AgBS₂ in R3c, mobile holes (h⁺)
functional: r2SCAN+SOC
peak thermoelectric power factor per relaxation time at 300 K: 6.5 ×10¹⁰ W/(m K² s)
peak thermoelectric power factor per relaxation time at 600 K: 12 ×10¹⁰ W/(m K² s)
peak thermoelectric power factor per relaxation time at 900 K: 15 ×10¹⁰ W/(m K² s)

intermetallic Ba₆PtAg₂ in P2₁/c
functional: r2SCAN
Ba 5d partial density of states at the Fermi level per eV per Ba atom: 0.83
Pt 5d partial density of states at the Fermi level per eV per Pt atom: 0.063
Ag 4d partial density of states at the Fermi level per eV per Ag atom: 0.018

Ba2Ag2S3 in C2/m
functional: r2SCAN+rVV10
B/G ratio: 3.36
longitudinal sound velocity: 3.69 km s⁻¹
transverse sound velocity: 1.70 km s⁻¹
average speed of sound: 1.92 km s⁻¹
TD: 195 K
minimal lattice thermal conductivity (k_min): 0.46 W m⁻¹ K⁻¹

C₆H₉CdCl₂N₃S in P1̄
functional: r2SCAN+rVV10
zz component of the Cd electric-field-gradient tensor in its principal axis system: 4.78 ×10²¹ V/m²
asymmetry parameter of the electric field gradient at Cd: 0.76
zz component of the S electric-field-gradient tensor in its principal axis system: 20.5 ×10²¹ V/m²
asymmetry parameter of the electric field gradient at S: 0.34
abs(CQ) for S: 34.4 MHz
highest ν_NQR(S): 17.5 MHz

Zn₂P₂S₆ in P1̄
functional: r2SCAN+rVV10
second-order elastic constant C44: 3.2 GPa
second-order elastic constant C55: 9.5 GPa
second-order elastic constant C66: 36.6 GPa
second-order elastic constant C14: 1.3 GPa
second-order elastic constant C15: 3.1 GPa
second-order elastic constant C16: 1.2 GPa

MnPd7Ge2 in I4/mmm
functional: r2SCAN
heat of formation: -0.46 eV atom⁻¹

MgRh14Cu in P4/mmm
functional: r2SCAN
magnetic moment: 0.04 μ_B/atom

rock-salt LaP in Fm3̄m
functional: HSE06+SOC
Seebeck coefficient at zero doping and T = 300 K: -120 μV/K
Seebeck coefficient at zero doping and T = 600 K: -85 μV/K
Seebeck coefficient at zero doping and T = 900 K: -59 μV/K

yttrium chromium sulfide (YCrS₃) in Pnma
functional: r2SCAN
magnetic moment at the Cr site: 2.73 μ_B

Y₆TeO₁₂ in R3̄, Cl_O center, at (0.04, 0.18, 0.89), Wyckoff 18f, defect E_form minimized over allowed chemical potentials
functional: r2SCAN with HSE06 band edges
formation energy with the Fermi level at midgap: 2.29 eV

aluminum niobium oxide (AlNbO₄) in P2/c
functional: r2SCAN
root-mean-square displacement of aluminum atoms along a at 298 K: 0.062 Å
root-mean-square displacement of aluminum atoms along b at 298 K: 0.064 Å
u_rms of Al along c at 298 K: 0.059 Å
root-mean-square displacement of niobium atoms along a at 298 K: 0.059 Å
root-mean-square displacement of niobium atoms along b at 298 K: 0.059 Å
u_rms of Nb along c at 298 K: 0.053 Å

YbPO₄ in I4₁/amd
functional: LDA
magnetic moment: 0.17 μ_B/atom

ScPt2Al in P63/mmc
functional: r2SCAN
density: 11.32 g/cm3
energy relative to competing phases: 15 meV/atom
cohesive energy of the solid: 5.98 eV atom⁻¹
electronic DOS g(EF): 0.64 per eV per atom

yttrium iron ruthenium boride (YFeRuB₂) in I4̄m2
functional: r2SCAN
mean atomic volume: 13.0 Å3/atom

cesium lanthanum plutonium oxide (Cs₂LaPuO₆) in Fm3̄m
functional: r2SCAN+U
zz component of the Cs electric-field-gradient tensor in its principal axis system: 0.00 ×10²¹ V/m²
zz component of the La electric-field-gradient tensor in its principal axis system: -0.03 ×10²¹ V/m²
asymmetry parameter of the electric field gradient at La: 0.00
abs(CQ) for La: 0.150 MHz
highest ν_NQR(La): 0.032 MHz
zz component of the Pu electric-field-gradient tensor in its principal axis system: 0.00 ×10²¹ V/m²

RhRuLa₂B₂N₂ in P4̄m2
functional: r2SCAN
ρλ product along the least favorable axis: 49.7 ×10⁻¹⁶ Ω m²

intermetallic NpAl₂ in Fd3̄m, Sr_Np center, doped with 25% strontium
functional: PBEsol+SOC
average DOS within approximately ±0.4 eV of the Fermi level: 1.511 states/eV per atom
net spin magnetic moment per cell: 11.16 μ_B
maximum spin magnetic moment on a single atom: 3.470 μ_B
magnitude of the largest atomic orbital magnetic moment: 3.198 μ_B

C12H34B12N4 in P-1
functional: r2SCAN+rVV10
E_hull: 226 meV/atom
cohesive energy of the solid: 4.46 eV atom⁻¹
density: 1.19 g/cm3

intermetallic Ba₂ScPd₄Sn₃ in P4̄m2
functional: r2SCAN
Sn 5s electron count per atom (filled states): 1.5
occupied Sn 5s band center relative to the Fermi level: -7.44 eV
Sn 5p electron count per atom (filled states): 3.1
occupied Sn 5p band center relative to the Fermi level: -2.45 eV

calcium silver scandium telluride (CaAgScTe₃) in P2₁/m
functional: r2SCAN+rVV10
B/G ratio: 2.32
longitudinal sound velocity: 3.48 km s⁻¹
transverse sound velocity: 1.82 km s⁻¹
average speed of sound: 2.04 km s⁻¹
TD: 201 K
minimal lattice thermal conductivity (k_min): 0.43 W m⁻¹ K⁻¹

Sb₂Po₂Se in R3̄m
functional: r2SCAN+rVV10
Fermi-level density of states: 0.001 per eV per atom

intermetallic TiPdIrAu in I4̄m2, at the lattice parameters of TiPdNiAu
functional: SevenNet-0 (machine-learned potential)
wavenumber of the lowest-lying optical phonon at the Brillouin zone centre (negative if imaginary): 105.1 cm^-1

intermetallic Ta₂ZnGa₃ in R3̄m
functional: HSE06
theoretical Eg: 0.00 eV

SbSe₂ in P3̄m1, nanosheet, 2-layer stack
functional: r2SCAN+D3(BJ)
cleavage energy Ecl: 0.36 J m⁻²